Calculated properties

intermetallic Pd2ZnAl [Fm-3m]; r2SCAN; reflectivity for light of wavelength 450 nm: 34 %; reflectivity for light of wavelength 550 nm: 62 %; reflectivity for light of wavelength 633 nm: 82 %; reflectivity for light of wavelength 650 nm: 85 %